compound & space group & system & functional & remark & result \\
\hline
MgBe2N2 & P-3m1 & - & PBE0 & - & calculated minimum direct band gap 7.188 eV \\
Cs3Sb7 & No. 160 & - & HSEsol & - & formation energy from the elements -0.30 eV atom⁻¹ \\
Cs2AgSbCl6 double perovskite & No. 225 & at 6 GPa & MS2 & - & mh* (harmonic average over directions) 0.311 m_e \\
GdPtSb & F-43m & - & r2SCAN+rVV10 & - & mass density 10.95 g/cm^3; energy relative to competing phases -141 meV/atom; energy of cohesion 5.69 eV atom⁻¹ \\
BeZn2S3 & No. 156 & +2% biaxial strain in the (10-10) plane & DFT-PBEsol & - & lowest zone-center optical phonon frequency (negative if imaginary) 68.06 1/cm; orientation-averaged phonon thermal conductivity at room temperature 18.23 W m⁻¹ K⁻¹; in-plane (⊥ c) lattice thermal conductivity at room temperature 19.08 W m⁻¹ K⁻¹; κL along the c axis at room temperature 16.52 W m⁻¹ K⁻¹; directionally averaged lattice thermal conductivity at room temperature without isotope scattering 19.21 W m⁻¹ K⁻¹ \\
Cs2ReCl4F2 & C2/m & - & a test of r2SCAN+rVV10's magnetic order (no splitting calculated) & - & mean AM spin splitting at the HSE06 level 0.000 eV \\
HfAu4 & No. 87 & - & PBEsol with the coupling to phonons & - & Sommerfeld coefficient 3.34 mJ/(mol K²) \\
NaLiSiS3 & Cc & - & DFT-r2SCAN & - & compression modulus 36 GPa \\
Li2O & Fm-3m & -1% biaxial strain in the (001) plane & DFT-PBEsol & - & calculated minimum direct band gap 5.478 eV \\
AlBNAs & No. 160 & - & PET-OMAD-S+D3(BJ) (machine-learned potential) & - & volume 12.1 A^3/atom \\
NaZn2ScO4 & No. 166 & - & DFT-r2SCAN & - & electron band mass 0.35 m_e \\
Tl8B2Se6BrCl & No. 160 & - & DFT-r2SCAN & - & energy relative to competing phases 37 meV/atom \\
NbMn6Ge6 & No. 71 & - & DFT-r2SCAN & - & mass density 7.85 g/cm^3; energy relative to competing phases 58 meV/atom; energy of cohesion 3.94 eV atom⁻¹; total density of states (TDOS) at EF 0.37 per eV per atom \\
YFe2Ge3 & No. 65 & - & DFT-r2SCAN & the magnetic order is undecided & largest local moment 2.30 μB; magnetic polarization J 0.00 T; absolute value of the spin polarization at EF 0.0 %; energy by which FM order is favored over the best competing order -3 meV per magnetic atom \\
VF3 & R-3c & double counting: following, kelvin: 600 & PBEsol+DMFT at 600 K, paramagnetic & - & band gap of the paramagnetic state from DMFT 2.6 eV; largest screened local moment along one axis from paramagnetic DMFT 2.0 μB; maximum instantaneous local moment along a single axis (DMFT) 2.08 μB \\
MgGeO2 & No. 36 & - & DFT-PBEsol & - & volume 11.8 A^3/atom \\